DFT results

LiNi2O4 [Imma] by r2SCAN+U => conventional cell volume 258.7 Å³, number of formula units Z 4, volume per atom 9.240 Å³
Ho3Hf5Os8 [Pm-3m] by r²SCAN => conventional cell volume 283.7 Å³, number of formula units Z 1, volume per atom 17.73 Å³
AlSe (aluminum monoselenide) [P63/mmc] by r2SCAN+D3(BJ) => cell volume V 93.93 Å³, number of formula units Z 2
L12 NbRh3 by RPBE => unit cell volume (4 atoms) 60.04 Å³
NiSO4 (nickel sulfate) [Cmcm] by r2SCAN+U+rVV10 => unit cell volume (Z = 4) 252.7 Å³
Ru2B3 [P63/mmc] by revTPSS => conventional cell volume (10 atoms) 92.40 Å³
Ba3SnTe4 [Pm-3m] by LDA => volume of the unit cell (Z = 1) 308.2 Å³
La2Ru3CoGa4 [P-4m2] by HSE12s => volume of the conventional unit cell 184.9 Å³, number of atoms in the cell 10, volume per atom 18.49 Å³
V2ZnN [P63/mmc] by GGA-PBEsol => volume of the unit cell (Z = 2) 90.72 Å³
Mo2CrSi6 [Fmmm] by r²SCAN => unit cell volume 462.2 Å³, number of formula units Z 4, volume per atom 12.84 Å³
Fe3Si [Fm-3m] by GGA-PBEsol => unit cell volume 171.2 Å³, number of atoms in the cell 16, volume per atom 10.70 Å³
Ba3Pb2MgO8 [Pm] by r²SCAN => unit cell volume 233.9 Å³, number of atoms in the cell 14